DFT results

Calculations on CuInCr4S8 (F-43m) with r²SCAN yield a total spin moment per formula unit of 0.00 μB.
With r²SCAN, we obtain for NaMgWN3 (C2/m) a total spin moment per formula unit of 0.00 μB.